[r²SCAN] L21 Co2MnSb: phonon entropy S_ph(50 K) = 6.0 J/(mol K), phonon entropy S_ph(100 K) = 30.4 J/(mol K), phonon entropy S_ph(200 K) = 80.0 J/(mol K), phonon entropy S_ph(298 K) = 115.6 J/(mol K), phonon entropy S_ph(600 K) = 182.4 J/(mol K), phonon entropy S_ph(1000 K) = 232.8 J/(mol K)
[r2SCAN+rVV10] non-crystalline Sn0.54Hf0.26Si0.12W0.08O2.08 (remark: a learned potential made the glass): vibrational entropy S_vib at 300 K = 2.32 k_B per atom, ZPE = 73.3 meV atom⁻¹
[r2SCAN, harmonic] trigonal Sr5CaRu3H18 (P3m1, no. 156): upper-to-lower edge frequency ratio of the lowest phonon band gap (r2SCAN, 1 if no gap) = 1.66, zero-point energy (r2SCAN) = 139.3 meV atom⁻¹, r2SCAN vibrational entropy at 298 K = 381 J/(mol K)
[r²SCAN] Au4Al: relative volume change upon formation from the pure elements = -1.32 %, enthalpy of formation from the elements = -102.5 kJ/mol, signed distance to the convex hull of competing phases (negative if stable) = -6.0 kJ/mol
[r²SCAN] tetragonal Sc2HfGa5 (I4mm, no. 107): energy above the convex hull = 70 meV atom⁻¹, cohesive energy = 4.13 eV/atom, density of states at the Fermi energy = 0.38 per eV per atom, bare electronic specific heat coefficient γ = 7.20 mJ/(mol K²), theoretical density = 7.17 g/cm3, energy of formation including the spin-orbit interaction = -0.550 eV/atom
[r²SCAN] hexagonal TiCrP (P-62m, no. 189): energy above the convex hull = 5 meV atom⁻¹, cohesive energy = 4.79 eV/atom, density of states at the Fermi energy = 0.40 per eV per atom, bare electronic specific heat coefficient γ = 2.85 mJ/(mol K²), theoretical density = 5.72 g/cm3
[r2SCAN+rVV10] monoclinic TaWTe4 (Cm, no. 8): energy above the convex hull = 10 meV atom⁻¹, cohesive energy = 4.72 eV/atom, density of states at the Fermi energy = 0.38 per eV per atom, bare electronic specific heat coefficient γ = 5.40 mJ/(mol K²), theoretical density = 9.27 g/cm3, energy of formation including the spin-orbit interaction = -0.256 eV/atom
[r²SCAN] SbB3O6 (C2): heat capacity at 50 K and constant volume = 22 J/(mol K), heat capacity at 100 K and constant volume = 54 J/(mol K), heat capacity at 200 K and constant volume = 103 J/(mol K), heat capacity at 298 K and constant volume = 139 J/(mol K), heat capacity at 600 K and constant volume = 201 J/(mol K), heat capacity at 1000 K and constant volume = 229 J/(mol K)
[r²SCAN] amorphous Mo61Cu23Al16 (remark: a learned potential made the glass; some cells are partly ordered): vibrational entropy S_vib at 300 K = 3.80 k_B per atom, ZPE = 34.5 meV atom⁻¹
[PBEsol+DMFT] tetragonal Ti2Rh (I4/mmm, no. 139): linear specific heat coefficient γ = 3.681 mJ/(mol K²) [observed: Ti2Rh (phase not stated): Sommerfeld coefficient 4.74 mJ/(mol K²) (low-temperature specific heat)]
[r²SCAN] hexagonal K3Ta3Si2O13 (P-62m, no. 189): phonon entropy S_ph(50 K) = 34 J/(mol K), phonon entropy S_ph(100 K) = 122 J/(mol K), phonon entropy S_ph(200 K) = 296 J/(mol K), phonon entropy S_ph(298 K) = 439 J/(mol K), phonon entropy S_ph(600 K) = 743 J/(mol K), phonon entropy S_ph(1000 K) = 993 J/(mol K)
[r²SCAN] a-Fe0.55Co0.21P0.24 (remark: a learned potential made the glass): vibrational entropy S_vib at 300 K = 3.33 k_B per atom, ZPE = 41.1 meV atom⁻¹
[r²SCAN] orthorhombic PbHoCuSe3 (Pnma, no. 62): phonon entropy S_ph(50 K) = 51.0 J/(mol K), phonon entropy S_ph(100 K) = 118.8 J/(mol K), phonon entropy S_ph(200 K) = 210.6 J/(mol K), phonon entropy S_ph(298 K) = 267.6 J/(mol K), phonon entropy S_ph(600 K) = 370.8 J/(mol K), phonon entropy S_ph(1000 K) = 447.0 J/(mol K)
[PBEsol+DMFT] tetragonal Ti2ZrVGe2 (P-4m2, no. 115), -1% biaxial strain in the (001) plane: linear specific heat coefficient γ = 18.084 mJ/(mol K²)
[r²SCAN] NdPdTl (P-62m) (remark: 4f levels left out): energy above the convex hull = 0.0 meV atom⁻¹, density of states at the Fermi energy = 0.74 per eV per atom, bare electronic specific heat coefficient γ = 5.22 mJ/(mol K²), theoretical density = 10.7 g/cm3, energy of formation including the spin-orbit interaction = -0.743 eV/atom
[PBEsol+DMFT] CoNiGaHg (Pmmm): linear specific heat coefficient γ = 6.184 mJ/(mol K²)
[r²SCAN] monoclinic K4Mo2O6S2·3H2O (C2/c, no. 15): phonon entropy S_ph(50 K) = 76 J/(mol K), phonon entropy S_ph(100 K) = 202 J/(mol K), phonon entropy S_ph(200 K) = 402 J/(mol K), phonon entropy S_ph(298 K) = 550 J/(mol K), phonon entropy S_ph(600 K) = 856 J/(mol K), phonon entropy S_ph(1000 K) = 1106 J/(mol K)
[PBEsol+DMFT] cubic ZrFe4Au (F-43m, no. 216), -1.5% biaxial strain in the (001) plane, other dimensions held: linear specific heat coefficient γ = 176.94 mJ/(mol K²)
[r²SCAN] AlBN2 (Pmn21): softest optical mode frequency at q = 0 (negative if unstable) = 295.1 cm⁻¹, mean linear expansion coefficient α at 300 K = 3.470 10⁻⁶/K, overall Grueneisen parameter (T = 300 K) = 1.039, constant-pressure heat capacity (Cp) at 300 K = 50.56 J/(mol K), third-law entropy at 298.15 K = 29.656 J/(mol K)
[r²SCAN] orthorhombic Mg11Rh4In9 (Cmmm, no. 65): energy above the convex hull = 34 meV atom⁻¹, cohesive energy = 2.89 eV/atom, density of states at the Fermi energy = 0.38 per eV per atom, bare electronic specific heat coefficient γ = 21.4 mJ/(mol K²), theoretical density = 5.94 g/cm3
[r²SCAN] orthorhombic Pd3Pt3Cu2 (Pmmm, no. 47): energy above the convex hull = 7 meV atom⁻¹, cohesive energy = 4.75 eV/atom, density of states at the Fermi energy = 0.89 per eV per atom, bare electronic specific heat coefficient γ = 16.80 mJ/(mol K²), theoretical density = 15.01 g/cm3, energy of formation including the spin-orbit interaction = -0.098 eV/atom
[r²SCAN] orthorhombic Pd5AuZn6 (Cmmm, no. 65): energy above the convex hull = 4 meV atom⁻¹, cohesive energy = 3.26 eV/atom, density of states at the Fermi energy = 0.23 per eV per atom, bare electronic specific heat coefficient γ = 6.5 mJ/(mol K²), theoretical density = 10.93 g/cm3, energy of formation including the spin-orbit interaction = -0.531 eV/atom
[r2SCAN, harmonic] B1 TiC, element: Ti: upper-to-lower edge frequency ratio of the lowest phonon band gap (r2SCAN, 1 if no gap) = 1.1, zero-point energy (r2SCAN) = 83.7 meV atom⁻¹, r2SCAN vibrational entropy at 298 K = 24.6 J/(mol K), r2SCAN Ti-projected mean phonon frequency ⟨ω⟩ = 309 cm⁻¹, ⟨F⟩_Ti (r²SCAN) = 290 N/m, single-axis r.m.s. atomic displacement √⟨u²⟩ of Ti at T = 0 K (r2SCAN meta-GGA) = 0.0352 Å [observed: standard entropy 24.23 J/(mol K) (298 K)]
[r2SCAN+U] monoclinic Bi2NiZrO6 (P21/c, no. 14): phonon entropy S_ph(50 K) = 28 J/(mol K), phonon entropy S_ph(100 K) = 79 J/(mol K), phonon entropy S_ph(200 K) = 176 J/(mol K), phonon entropy S_ph(298 K) = 254 J/(mol K), phonon entropy S_ph(600 K) = 412 J/(mol K), phonon entropy S_ph(1000 K) = 536 J/(mol K)
[r2SCAN+rVV10] rhombohedral Sc2CF2 (R-3m, no. 166): heat capacity at 50 K and constant volume = 7.0 J/(mol K), heat capacity at 100 K and constant volume = 36.0 J/(mol K), heat capacity at 200 K and constant volume = 80.5 J/(mol K), heat capacity at 298 K and constant volume = 100.0 J/(mol K), heat capacity at 600 K and constant volume = 117.5 J/(mol K), heat capacity at 1000 K and constant volume = 122.0 J/(mol K)
[r²SCAN] Ca2MoN3 (C2/c): energy above the convex hull = 103 meV atom⁻¹, cohesive energy = 5.09 eV/atom, density of states at the Fermi energy = 0.24 per eV per atom, bare electronic specific heat coefficient γ = 3.36 mJ/(mol K²), theoretical density = 4.16 g/cm3
[PBEsol+DMFT at 600 K with a fixed double counting] rhombohedral TiNi3 (R-3m, no. 166): minimum of the magnetic-ion character at the VBM and at the CBM (DMFT, 0 if gapless or if the gap is set by a wide band) = 0.00 %, electronic heat capacity coefficient by DMFT = 4 mJ/(mol K²)
[PBEsol+DMFT] cubic TaTcIrAl (F-43m, no. 216): linear specific heat coefficient γ = 0.412 mJ/(mol K²)
[PBEsol+DMFT] trigonal NiTi (P31m, no. 157), -1% uniaxial strain along [0001]: linear specific heat coefficient γ = 7.698 mJ/(mol K²)
[r2SCAN+rVV10, harmonic] tetragonal CuHg2GaSe4 (I-4, no. 82): upper-to-lower edge frequency ratio of the lowest phonon band gap (r2SCAN, 1 if no gap) = 1.08, zero-point energy (r2SCAN) = 24.0 meV atom⁻¹, r2SCAN vibrational entropy at 298 K = 344.8 J/(mol K)
[r2SCAN+rVV10] monoclinic MnSnTe4 (P2/m, no. 10): energy above the convex hull = 55 meV atom⁻¹, cohesive energy = 3.07 eV/atom, density of states at the Fermi energy = 0.48 per eV per atom, bare electronic specific heat coefficient γ = 6.78 mJ/(mol K²), theoretical density = 6.41 g/cm3, energy of formation including the spin-orbit interaction = -0.254 eV/atom
[r²SCAN] rhombohedral Sr3CaIrO6 (R-3c, no. 167): phonon entropy S_ph(50 K) = 16 J/(mol K), phonon entropy S_ph(100 K) = 66 J/(mol K), phonon entropy S_ph(200 K) = 170 J/(mol K), phonon entropy S_ph(298 K) = 255 J/(mol K), phonon entropy S_ph(600 K) = 429 J/(mol K), phonon entropy S_ph(1000 K) = 565 J/(mol K)